Calculations on a Ge_Al center (site 2 of 4) in Al2TeSe (No. 156) (1 in 16) with HSE06+D3(BJ) (remark: doubtful) yield a M_tot per cell of 0.500 μ_B and a highest spin magnetic moment among all atomic sites of 0.106 μ_B.

With PBEsol, we obtain for N substituting for Ge (site 1 of 3) in Sn5Ge3Si4 (P3m1) (1 in 9) (remark: doubtful) a M_tot per cell of 0.265 μ_B and a highest spin magnetic moment among all atomic sites of 0.017 μ_B.

With HSE06, we obtain for NiAl7Cu4O16 (No. 10) (far pair) (remark: doubtful) a M_tot per cell of 6 μ_B and a highest spin magnetic moment among all atomic sites of 0.842 μ_B.

Calculations on Hg substituting for B (site 1 of 2) in Cd2B2O5 (P-1) (1 in 8) with LDA yield a M_tot per cell of 1 μ_B and a highest spin magnetic moment among all atomic sites of 0.557 μ_B.

Calculations on P substituting for O (site 2 of 4) in LaVO4 (P21/c) (1 in 16) with LDA yield a M_tot per cell of 1 μ_B and a highest spin magnetic moment among all atomic sites of 0.673 μ_B.

With PBEsol, we obtain for a neutral Ga-on-Mn antisite (site 1 of 2) in InMn2GaO6 (R3) (40-atom cell) a M_tot per cell of 28 μ_B and a highest spin magnetic moment among all atomic sites of 3.778 μ_B.

Calculations on a Rb_i[0] center in ZnRb2Ge (No. 63) (32-atom cell) with r2SCAN (remark: doubtful) yield a M_tot per cell of 0.240 μ_B and a highest spin magnetic moment among all atomic sites of 0.010 μ_B.

Calculations on a V_As[0] center in Cs2Sr2AsBi (No. 99) (24-atom cell) with r2SCAN+D3(BJ) yield a M_tot per cell of 1 μ_B and a highest spin magnetic moment among all atomic sites of 0.053 μ_B.

With PBEsol, we obtain for a P_V[0] center (site 2 of 2) in VPO4F (No. 2) (28-atom cell) a M_tot per cell of 4 μ_B and a highest spin magnetic moment among all atomic sites of 1.127 μ_B.

Calculations on a Cr_Zr center in reidite (ZrSiO4) (1 in 8) with PBEsol yield a M_tot per cell of 2 μ_B and a highest spin magnetic moment among all atomic sites of 1.896 μ_B.

With PBEsol, we obtain for Cu substituting for Ni in 2H-BaNiO3 (P63/mmc) (1 in 6) a M_tot per cell of 1 μ_B and a highest spin magnetic moment among all atomic sites of 0.394 μ_B.

Calculations on As substituting for S in Rb3TaS2Se2 (Fmm2) (25% As) with PBEsol yield a M_tot per cell of 1 μ_B and a highest spin magnetic moment among all atomic sites of 0.330 μ_B.

Calculations on a Nb_Si center in thortveitite-type Sc2Si2O7 (1 in 8) with r2SCAN+D3(BJ)-ATM yield a M_tot per cell of 1 μ_B and a highest spin magnetic moment among all atomic sites of 0.414 μ_B.

With rSCAN, we obtain for an O_N center (site 1 of 4) in Al4GaBN6 (No. 143) (1 in 18) a M_tot per cell of 1 μ_B and a highest spin magnetic moment among all atomic sites of 0.225 μ_B.

Calculations on a Zn_Cu center in HgCuF5 (No. 12) (1 in 4) with LDA (remark: doubtful) yield a M_tot per cell of 0.000 μ_B and a highest spin magnetic moment among all atomic sites of 0.000 μ_B.

With LDA, we obtain for a V_N[0] center (next to 3 Ga and 1 In) in AlGa6InN8 (No. 216) (32-atom cell) (remark: doubtful: the moment doesn't fit the electron count, so bands are partly filled on this k-mesh) a M_tot per cell of 0.553 μ_B and a highest spin magnetic moment among all atomic sites of 0.050 μ_B.